DFT results

Compound & Symmetry & Case & Functional & Seebeck coefficient at 300 K (doping 1e+18 per cm³) [μV/K] & Seebeck coefficient at 300 K (doping 1e+19 per cm³) [μV/K] & Seebeck coefficient at 300 K (doping 1e+20 per cm³) [μV/K] & Seebeck coefficient at 300 K (doping 1e+21 per cm³) [μV/K] \\
\hline
Mg3Te2Se & Cc & holes & r2SCAN+SOC & 552 & 358 & 190 & 73 \\
YAgSe2 & P-421m & electrons & r2SCAN+SOC & -377 & -190 & -64 & -51 \\